Mg5In2 intermetallic (Ibam, No. 72) by r2SCAN -> cell volume 640.4 Å³, number of atoms in the cell 28
Sc(SH)S (I41md) by HSEsol -> cell volume 611.8 Å³, number of atoms in the cell 32
SnZrTi2O8 (Pmm2) by PBEsol -> cell volume 125.9 Å³, number of formula units Z 1, volume per atom 10.49 Å³
lanthanum silver silicide (La2AgSi2) (C2/m, No. 12) by PBEsol -> cell volume (20 atoms) 467.8 Å³